TaNbNiRh [P4mm] by DFT-r2SCAN => density of states at the Fermi level with spin-orbit coupling 0.53 per eV per atom, SOC-corrected cohesive energy 6.25 eV/atom
Ca2AuSn [Fm-3m] by DFT-r2SCAN => real part of the relative permittivity at 633 nm -6.5, imaginary part of the dielectric function at 633 nm 14